Computed values

Calculations on orthorhombic W2CoB2 in Immm with r2SCAN meta-GGA yield a logarithmic mean energy of the phonons that couple in r2SCAN of 29.1 meV, a London penetration depth without defects in r2SCAN of 51 nm, a coherence length without defects in r2SCAN of 3579 nm and a product of λ and the phonons' mean square energy in r2SCAN of 540 meV².

Calculations on rhombohedral Bi3Te4 in R-3m with r2SCAN meta-GGA yield a logarithmic mean energy of the phonons that couple in r2SCAN of 4.5 meV, a London penetration depth without defects in r2SCAN of 94 nm, a coherence length without defects in r2SCAN of 53 nm, a spread of the superconducting gap over the Fermi surface in r2SCAN of 34 % and a product of λ and the phonons' mean square energy in r2SCAN of 57 meV².

Calculations on rhombohedral Ti3VMoC5 in R3m with r2SCAN meta-GGA yield a logarithmic mean energy of the phonons that couple in r2SCAN of 27.8 meV, a London penetration depth without defects in r2SCAN of 70 nm, a coherence length without defects in r2SCAN of 52 nm, a spread of the superconducting gap over the Fermi surface in r2SCAN of 89 % and a product of λ and the phonons' mean square energy in r2SCAN of 1096 meV².